First-principles data

compound & symmetry & theory & result \\
\hline
Y$_{6}$CoNi & Pmc2$_{1}$ & r²SCAN & volume of the conventional unit cell 421.6 Å³; number of formula units Z 2 \\
lonsdaleite elemental silicon & - & GFN1-xTB (tight binding) & volume of the conventional unit cell 88.11 Å³; number of atoms in the cell 4 \\
Y$_{3}$Ga$_{4}$Ge$_{2}$ & P$\bar{6}$2m & r²SCAN & volume of the conventional unit cell 182.8 Å³; number of formula units Z 1 \\
MoAgSi$_{2}$ & P2$_{1}$ & r²SCAN & cell volume (8 atoms) 120.0 Å³ \\
In$_{2}$TiAlSb$_{2}$P$_{2}$ & P1 & PET-OMat-S (machine-learned potential) & conventional cell volume 226.3 Å³; number of formula units Z 1 \\
SnGe$_{3}$Pb$_{10}$ & R3m & PET-MAD-S 1.6 (machine-learned potential) & unit-cell volume (hexagonal axes) 1544 Å³; number of formula units Z 3 \\
AgCu2In & P4/mmm & r²SCAN & cell volume V (4 atoms) 61.25 Å³ \\
CsRbCl$_{2}$ & P4/mmm & vdW-DF-cx & unit cell volume (4 atoms) 124.0 Å³ \\
KSrCeSbO$_{6}$ & F$\bar{4}$3m & r²SCAN & volume of the conventional unit cell 589.6 Å³; number of formula units Z 4 \\
Mn$_{6}$In$_{2}$N & P4/mmm & r²SCAN & cell volume V (Z = 1) 133.8 Å³ \\
Al6P5N & P31m & PET-MAD-S 1.6 (machine-learned potential) & volume of the conventional unit cell 221.6 Å³; number of atoms in the cell 12; volume per atom 18.47 Å³ \\
NbHfSr$_2$O$_6$ & I4/m, #87 & PW91 & volume of the unit cell 274.1 Å³; number of formula units Z 2 \\